DFT results

Calculations on rhombohedral YInSe₂ (space group R3̄m) with r2SCAN+rVV10 yield a unit-cell volume (hexagonal axes) of 337.1 Å³ and a number of formula units Z of 3.